| Formula | Space group | System | Theory | Volume in RPBE [Å³ per atom] | Formation energy in RPBE [eV per atom] |
|---|---|---|---|---|---|
| Zr5Al2C3 | R-3m | compare: mixture | RPBE | 16.86 | -0.705 |